CaMg2As2 [P-3m1], Pr on Ca's site, in the growth that favours it most by r2SCAN with HSE06 band edges => formation energy with Fermi level in mid gap -0.21 eV